First-principles data

Within r2SCAN, orthorhombic RhY₃ in Cmcm, orthorhombic is found to have an energy above the convex hull of 37 meV/atom, an energy of cohesion of 4.93 eV atom⁻¹, a DOS at EF of 1.00 per eV per atom, a bare electronic specific heat coefficient γ of 9.40 mJ/(mol K²) and a D_calc of 5.61 g/cm³.